crystal, space group, method, result
half-Heusler LuNiSb, F-43m, DFT-PBE, volume of the unit cell 246.4 Å³; number of formula units Z 4
Sc5HfLi4, "P4/mmm, no. 123", DFT-PBEsol, volume of the unit cell 209.0 Å³; number of atoms in the cell 10
Ba2OS, "R-3m, no. 166", DFT (LDA), "volume of the unit cell (hexagonal axes, 12 atoms) 302.2 Å³"
Zr2NTe, Pmm2, RPBE, volume of the unit cell (Z = 1) 75.52 Å³; volume per atom 18.88 Å³
KCaMnCl5, C2/c, r²SCAN+U+rVV10, volume of the unit cell 925.8 Å³; number of atoms in the cell 32
Sr6WO6F6, "R-3, no. 148", r²SCAN+rVV10, "volume of the unit cell (hexagonal axes, 57 atoms) 901.7 Å³"
MnSb2O6, C2/m, r²SCAN+U, volume of the unit cell (36 atoms) 426.6 Å³
zinc phosphide (Zn3P2), "R-3c, no. 167", PET-MAD-S 1.6 (machine-learned potential), volume of the unit cell (hexagonal axes) 519.4 Å³; number of atoms in the cell 30
CdMg2As2, "P-3m1, no. 164", SCAN, volume of the unit cell (Z = 1) 109.5 Å³; volume per atom 21.90 Å³
Hg2Zn2SSe3, "R3m, no. 160", Stillinger-Weber (force field), volume of the unit cell (hexagonal axes) 588.6 Å³; number of formula units Z 3; volume per atom 24.52 Å³
antiperovskite La3InO, "Pm-3m, no. 221", r²SCAN+rVV10, volume of the unit cell 129.7 Å³; number of formula units Z 1
MgTi5Co4, "P4/mmm, no. 123", DFT (r2SCAN), volume of the unit cell (10 atoms) 146.0 Å³
ScCuS2, "P3m1, no. 156", DFT-PBE, volume of the unit cell (4 atoms) 73.45 Å³; volume per atom 18.36 Å³
TiNb2Ru4Al, "R-3m, no. 166", hybrid DFT (HSE06), "volume of the unit cell (hexagonal axes, Z = 3) 350.6 Å³"
MoSi3C4, P3m1, PET-MAD-S 1.6 (machine-learned potential), volume of the unit cell (Z = 1) 87.55 Å³
C6H8Al2O4, P-1, rVV10, volume of the unit cell (20 atoms) 196.3 Å³